* CsCl-type RuZr: optB86b-vdW total spin moment 0.00 μB per formula unit
* orthorhombic Ni8Th3Y (Fmmm, orthorhombic): DFT-r2SCAN total spin moment 0.00 μB per formula unit
* monoclinic CoTeO4 (P21/c, monoclinic): r²SCAN+rVV10 total spin moment 0.00 μB per formula unit
* trigonal Al2TiLa3O9 (P-3m1, trigonal): DFT-r2SCAN (remark: another spin order may be lower) total spin moment 0.98 μB per formula unit